Computed values

AlB2N2Sb in Cm by LDA (remark: doubtful: the gap is so narrow that the bands may be crossed or inverted) -> calculated minimum vertical band gap 0.901 eV
rock-salt BaSe in Fm-3m, -0.75% biaxial strain in the (001) plane by PBE0@PBE -> calculated minimum vertical band gap 3.633 eV; vs observed: unstrained BaSe (NaCl type, Fm-3m): smallest direct gap 3.66 eV (single crystal, 2 K, direct gap at X point)
Ga4P3As in P-4m2 by r2SCAN -> calculated minimum vertical band gap 1.817 eV
BaSc2ZrO6 in R32 by PBE -> calculated minimum vertical band gap 3.039 eV
CuAu-ordered GaAlAs2 in P-4m2, +2.4% biaxial strain in the (110) plane by HSE06 -> calculated minimum vertical band gap 1.584 eV
AsGaInP in No. 156 by HSE03 -> calculated minimum vertical band gap 0.982 eV
cubic F₆GeRb₂ in No. 225 by GW (G0W0@PBE) -> calculated minimum vertical band gap 10.67 eV
GeO₄Si in No. 82 by PBE0@PBE -> calculated minimum vertical band gap 7.636 eV